DFT results

When Ti1 W2 [#65] is calculated with PET-OMat-S (machine-learned potential), the unit cell volume is 193.0 Å³, the number of atoms in the cell is 12 and the volume per atom is 16.08 Å³. When ZrNi2Zn3 [P6/mmm] is calculated with SOGGA, the cell volume (Z = 1) is 82.31 Å³. When Al3 Ga1 Ta4 Zr4 [#38] is calculated with PBEsol, the conventional cell volume (24 atoms) is 452.8 Å³. We ran SevenNet-0 (machine-learned potential) on La2Y4Sn3N2 [I-4m2] and found that its unit cell volume is 588.7 Å³ and its number of formula units Z is 2. When Lu3ScNb4Si4 [I4mm] is calculated with PET-MAD-S 1.6 (machine-learned potential), the conventional cell volume (24 atoms) is 463.6 Å³. We ran PBEsol on Au1 Cu1 Fe1 Pt1 [#119] and found that its volume of the unit cell (8 atoms) is 110.7 Å³ and its volume per atom is 13.84 Å³. When Ag2 Pb1 Te4 Zn1 [#121] is calculated with SevenNet-l3i5 (machine-learned potential), the cell volume (16 atoms) is 551.0 Å³. We ran r2SCAN on Ga2 Pd1 Ru1 [#225] and found that its unit cell volume (16 atoms) is 222.0 Å³ and its volume per atom is 13.87 Å³. When In1 Pd1 Pt1 Ti1 [#216] is calculated with PET-OMat-S (machine-learned potential), the unit cell volume is 269.9 Å³ and the number of formula units Z is 4. When Ta2NbTe6 [C2/m] is calculated with vdW-DF3-opt2, the conventional cell volume is 471.2 Å³ and the number of formula units Z is 2. When NaCuVF7 [C2/c] is calculated with HSE06, the unit cell volume (40 atoms) is 582.4 Å³. When H4 Li1 Na3 S4 [#1] is calculated with r2SCAN, the cell volume (12 atoms) is 243.8 Å³. When KAlS2 [C2] is calculated with r2SCAN, the unit cell volume (16 atoms) is 485.2 Å³ and the volume per atom is 30.32 Å³. When Co1 Cr1 Mn7 [#42] is calculated with PBEsol, the volume of the unit cell (Z = 4) is 374.5 Å³ and the volume per atom is 10.40 Å³. We ran r2SCAN on AuIn2 [Fmm2] and found that its unit cell volume (72 atoms) is 1818 Å³. When Ni24 Os1 Ru3 Zn4 [#221] is calculated with r2SCAN, the cell volume is 361.6 Å³ and the number of formula units Z is 1.